Calculated properties

At the r²SCAN level, Mg5Ni6Ge in Immm shows a σ_abs/V for a small spherical nanoparticle in water at λ = 400–700 nm of 22 μm²/μm³ and a σ_abs/V for a small spherical nanoparticle in water at λ = 700–1350 nm of 6.6 μm²/μm³.

According to r²SCAN, orthorhombic AuNNb2 in Cmcm, No. 63 has a σ_abs/V for a small spherical nanoparticle in water at λ = 400–700 nm of 12 μm²/μm³ and a σ_abs/V for a small spherical nanoparticle in water at λ = 700–1350 nm of 4.2 μm²/μm³.

According to r²SCAN, hexagonal AuGeHf4N2 in P-6m2, No. 187 has a σ_abs/V for a small spherical nanoparticle in water at λ = 400–700 nm of 17 μm²/μm³ and a σ_abs/V for a small spherical nanoparticle in water at λ = 700–1350 nm of 4.1 μm²/μm³.

According to r²SCAN, monoclinic B4CuLa2Ni4 in C2/m, No. 12 has a σ_abs/V for a small spherical nanoparticle in water at λ = 400–700 nm of 15 μm²/μm³ and a σ_abs/V for a small spherical nanoparticle in water at λ = 700–1350 nm of 4.4 μm²/μm³.

At the r²SCAN level, rhombohedral NbNi2Ti2Zn2 in R-3m, No. 166 shows a σ_abs/V for a small spherical nanoparticle in water at λ = 400–700 nm of 13 μm²/μm³ and a σ_abs/V for a small spherical nanoparticle in water at λ = 700–1350 nm of 5.1 μm²/μm³.

According to r²SCAN, orthorhombic Be5Rh3 in Cmmm, No. 65 has a σ_abs/V for a small spherical nanoparticle in water at λ = 400–700 nm of 14 μm²/μm³ and a σ_abs/V for a small spherical nanoparticle in water at λ = 700–1350 nm of 4.6 μm²/μm³.

At the r²SCAN level, tetragonal BaGaSnZn2 in I4mm, No. 107 shows a σ_abs/V for a small spherical nanoparticle in water at λ = 400–700 nm of 13 μm²/μm³ and a σ_abs/V for a small spherical nanoparticle in water at λ = 700–1350 nm of 7.1 μm²/μm³.

At the r²SCAN level, Zr4Ga3Al in Pmm2 shows a σ_abs/V for a small spherical nanoparticle in water at λ = 400–700 nm of 16 μm²/μm³ and a σ_abs/V for a small spherical nanoparticle in water at λ = 700–1350 nm of 7.1 μm²/μm³.